{"compound": "InAlO₃", "space_group": "R32", "method": "LDA", "conventional cell volume (hexagonal axes, Z = 6) [Å³]": 311.1}
{"compound": "BaIn₃", "space_group": "Pm-3m", "method": "PBE", "unit cell volume (Z = 1) [Å³]": 127.2, "volume per atom [Å³]": 31.81}